Simulation summary

With PBEsol, we obtain for BaTi2As2O (P4/mmm) a unit cell volume (Z = 1) of 115.6 Å³ and a volume per atom of 19.27 Å³. Calculations on OsPdSb (F-43m) with PBEsol yield a unit cell volume of 220.5 Å³ and a number of atoms in the cell of 12.